According to DFT-r2SCAN, tetragonal NaIr2Ga2 in P4/mbm, No. 127 has a conventional cell volume of 154.5 Å³ and a number of formula units Z of 2. At the optB88-vdW level, GeSiC3 in R-3m shows a unit cell volume (hexagonal axes) of 318.8 Å³ and a number of formula units Z of 6.